Computed values

At the DFT (PBEsol) level, LaSc2Ga3 [P4/mmm] (-1.6% biaxial strain in the (001) plane) shows a lowest ω_opt(Γ) (< 0 if imaginary) of 80.96 cm^-1.

At the hybrid DFT (HSE06) level, Ca2Pd3In intermetallic [R-3m] shows a lowest ω_opt(Γ) (< 0 if imaginary) of 69.63 cm^-1.

According to rVV10, C24H10F24N10Rh2 [P-1] (pressurized to 0.5 GPa) has a lowest ω_opt(Γ) (< 0 if imaginary) of 18.69 cm^-1.

At the rev-vdW-DF2 level, Cu2BaGeSe4 [I222] shows a lowest ω_opt(Γ) (< 0 if imaginary) of 32.69 cm^-1.

At the GFN1-xTB (tight binding) level, In2Ga3As4Sb [Cm] shows a lowest ω_opt(Γ) (< 0 if imaginary) of 21.62 cm^-1.

According to SevenNet-l3i5 (machine-learned potential), TaYSbO [P4/nmm] has a lowest ω_opt(Γ) (< 0 if imaginary) of 57.44 cm^-1.

According to DFT (r2SCAN), Na2SrPbI6 [R3] has a lowest ω_opt(Γ) (< 0 if imaginary) of 33.64 cm^-1, an ε_∞ (isotropic average) of 3.807, a long-wavelength refractive index n_∞ averaged over polarisation directions of 1.951 and a signed birefringence (n_ε − n_ω) of 0.004.

At the MACE-MPA-0 (machine-learned potential) level, LaTiNi2Ge2 (lanthanum titanium nickel germanide) [P-3m1] shows a lowest ω_opt(Γ) (< 0 if imaginary) of 95.31 cm^-1.

At the DFT (LDA) level, Na3TeF [Pm-3m] shows a lowest ω_opt(Γ) (< 0 if imaginary) of 116.7 cm^-1, an ε_∞ (isotropic average) of 4.242, a long-wavelength refractive index n_∞ averaged over polarisation directions of 2.060 and a signed birefringence (n_ε − n_ω) of 0.000.

At the DFT (r2SCAN) level, cubic perovskite KTO (shear strain of +1.8% between the [001] and [110] directions) (remark: doubtful: two programs disagree under PBEsol) shows a lowest ω_opt(Γ) (< 0 if imaginary) of -46.96 cm^-1.

At the DFT (PBEsol) level, ordered Sn0.25Ge0.625Si0.125 [P3m1] (+3% axial strain in the [0001] direction) shows a lowest ω_opt(Γ) (< 0 if imaginary) of 41.19 cm^-1.

At the hybrid DFT (HSE06) level, Ir3CuAl4 [P4/mmm] shows a lowest ω_opt(Γ) (< 0 if imaginary) of 76.61 cm^-1.